DFT results

* hexagonal WMo2ReS8 (P-6m2, #187): PBE+D3(BJ) volume of the conventional unit cell (12 atoms) 206.0 Å³
* monoclinic CuNiCo3O8 (Cm, #8): r²SCAN+U volume of the conventional unit cell (26 atoms) 254.8 Å³
* orthorhombic Ba2MgBiAs (Cmc2_1, #36): r²SCAN+rVV10 volume of the conventional unit cell (20 atoms) 719.8 Å³, volume per atom 35.99 Å³
* hexagonal RhNb3Se6 (P6_322, #182): DFT (r2SCAN) volume of the conventional unit cell (20 atoms) 398.4 Å³
* LaTeF (C2/m): DFT (PBEsol) volume of the conventional unit cell (Z = 4) 332.2 Å³, volume per atom 27.68 Å³
* trigonal HgZnTe2 (P3m1, #156): DFT (PBE) volume of the conventional unit cell 397.4 Å³, number of formula units Z 3
* YSc5Pd4 (P4/mmm): DFT (r2SCAN) volume of the conventional unit cell 200.5 Å³, number of atoms in the cell 10
* tetragonal SrCaRu2Ge2 (P4mm, #99): rev-vdW-DF2 volume of the conventional unit cell 133.3 Å³, number of formula units Z 1
* Ga5P4Sb (Imm2): DFT (PBEsol) volume of the conventional unit cell 431.3 Å³, number of formula units Z 2, volume per atom 21.56 Å³
* cubic NiRuAs (F-43m, #216): DFT (r2SCAN) volume of the conventional unit cell (Z = 4) 171.1 Å³
* PbZnS2 (R-3m): PBE+SOC volume of the conventional unit cell (hexagonal axes, Z = 3) 260.0 Å³
* rhombohedral Ni8TiGeSi6 (R3, #146): DFT (PBEsol) volume of the conventional unit cell (hexagonal axes, 48 atoms) 558.1 Å³, volume per atom 11.63 Å³
* M-type LuTaO4 (C2/c, #15): DFT (r2SCAN) volume of the conventional unit cell 286.0 Å³, number of formula units Z 4
* monoclinic Ge2BiSbS5 (Cm, #8): DFT (PBEsol) volume of the conventional unit cell (18 atoms) 415.1 Å³, volume per atom 23.06 Å³
* orthorhombic GaAl2Sb3 (Cmc2_1, #36): DFT (r2SCAN) volume of the conventional unit cell 702.2 Å³, number of atoms in the cell 24
* trigonal TiZr2O6 (P-3m1, #164): DFT (PBE) volume of the conventional unit cell (9 atoms) 95.46 Å³
* rhombohedral ordered In0.5Al0.5N (R3m, #160): DFT (PBE) volume of the conventional unit cell (hexagonal axes) 318.6 Å³, number of atoms in the cell 24, volume per atom 13.27 Å³
* AgCuAl (I4mm): EAM (force field) (remark: doubtful: it relaxed to a cell whose proportions differ from the given one's by over 8%) volume of the conventional unit cell (6 atoms) 94.07 Å³
* La4Al (C2/m): DFT (r2SCAN) volume of the conventional unit cell 658.8 Å³, number of atoms in the cell 20, volume per atom 32.94 Å³
* orthorhombic Ba2MgCd3Ge4 (C222, #21): DFT (PBEsol) volume of the conventional unit cell (20 atoms) 482.9 Å³
* tetragonal HfOTe (P4/nmm, #129): PET-OMat-S+D3(BJ) (machine-learned potential) (remark: doubtful: it relaxed to a cell whose proportions differ from the given one's by over 8%) volume of the conventional unit cell 111.1 Å³, number of formula units Z 2
* BaNb2O4 (Pbcm): hybrid DFT (HSE06) volume of the conventional unit cell 395.1 Å³, number of formula units Z 4, volume per atom 14.11 Å³
* orthorhombic I2O5 (Pbcn, #60): r²SCAN+D4 volume of the conventional unit cell 425.3 Å³, number of atoms in the cell 28, volume per atom 15.19 Å³
* rhombohedral Lu2Zn17 (R-3m, #166): DFT (PBE) volume of the conventional unit cell (hexagonal axes) 902.3 Å³, number of formula units Z 3
* orthorhombic BaMgAu2Zn (F222, #22): optPBE-vdW volume of the conventional unit cell 494.4 Å³, number of formula units Z 4
* Th2Te5Se (Pmmn): DFT (r2SCAN) volume of the conventional unit cell 587.7 Å³, number of formula units Z 2, volume per atom 36.73 Å³
* trigonal Li2Ba3Cd2As4 (P-3m1, #164): r²SCAN+rVV10 volume of the conventional unit cell 297.3 Å³, number of formula units Z 1, volume per atom 27.03 Å³
* orthorhombic Mn3SeS2 (Immm, #71): r²SCAN+rVV10 volume of the conventional unit cell 214.7 Å³, number of atoms in the cell 12, volume per atom 17.89 Å³
* tetragonal LiTiO2 (I4_1/amd, #141): DFT (r2SCAN) volume of the conventional unit cell (16 atoms) 137.9 Å³
* orthorhombic ScPtGa (Pnma, #62): DFT (r2SCAN) volume of the conventional unit cell 207.1 Å³, number of formula units Z 4
* trigonal CdZn2O3 (P3m1, #156): MACE-MPA-0 (machine-learned potential) volume of the conventional unit cell 82.93 Å³, number of formula units Z 1
* AcNiGe2Si (I4mm): DFT (r2SCAN) volume of the conventional unit cell (10 atoms) 191.0 Å³